Simulation summary

r²SCAN gives Fe6Al5 (space group C2/m) a Fe-3d N(E_F) per eV per Fe atom of 0.50 and an Al-3p N(E_F) per eV per Al atom of 0.17.

r²SCAN+U gives Li4Ni3Ti3Sn2O16 (space group P1) a volume of 10.3 A^3/atom.